* B₄Ta₂V (Immm): PBEsol formation energy -0.80 eV/atom
* AuBa (P6₃/mmc): r2SCAN formation energy -0.68 eV/atom
* Ta3Te4 (P63/m): r2SCAN+rVV10 formation energy -0.35 eV/atom
* BInZr₃ (Pm3̄m): r2SCAN formation energy -0.51 eV/atom